Formula	Symmetry	Method	Bader volume averaged over Hf sites [Å³]	Bader volume averaged over Co sites [Å³]	Bader volume averaged over Au sites [Å³]
Hf$_{3}$Co$_{2}$Au	P4/mmm, #123	r2SCAN	14.4	17.9	23.7